Calculated properties

With r2SCAN meta-GGA, we obtain for monoclinic CaV₂TeO₈ (space group C2/m) a conventional cell volume of 355.2 Å³ and a number of formula units Z of 2. Calculations on Nb3CN2 (space group R32) with DFT (PBE) yield a conventional cell volume (hexagonal axes, 18 atoms) of 200.1 Å³. With r2SCAN+rVV10, we obtain for B1 AgCl a conventional cell volume (8 atoms) of 166.4 Å³ and a volume per atom of 20.80 Å³. With r2SCAN meta-GGA, we obtain for cubic Pd₆Tl₂B (space group Fm3̄m) a conventional cell volume (36 atoms) of 563.8 Å³. With r2SCAN meta-GGA, we obtain for rhombohedral ordered Sn₀.₆Ge₀.₁Si₀.₃ (space group R3m) a conventional cell volume (hexagonal axes, 30 atoms) of 872.9 Å³. Calculations on tetragonal CoSi₄ (space group I4/mmm) with r2SCAN meta-GGA yield a conventional cell volume of 139.3 Å³ and a number of atoms in the cell of 10. With CHGNet 0.3.0+D3(BJ) (machine-learned potential), we obtain for orthorhombic PH₃ (space group Ama2) a conventional cell volume (16 atoms) of 179.2 Å³. With DFT (PBEsol), we obtain for NbNi2 (space group P63/mmc) a conventional cell volume of 149.8 Å³ and a number of formula units Z of 4. Calculations on rhombohedral Ba₂SrV₂O₈ (space group R3̄m) with r2SCAN meta-GGA yield a conventional cell volume (hexagonal axes) of 601.0 Å³ and a number of formula units Z of 3. Calculations on hexagonal TiIrPt (space group P6₃/mmc) with DFT (PBEsol) yield a conventional cell volume of 88.16 Å³ and a number of formula units Z of 2. Calculations on tetragonal InAlSe₂ (space group I4/mcm) with DFT (PBEsol) yield a conventional cell volume of 397.3 Å³ and a number of formula units Z of 4. Calculations on monoclinic Nb₄Pd₉Pt₃ (space group Cm) with r2SCAN meta-GGA yield a conventional cell volume (32 atoms) of 492.8 Å³.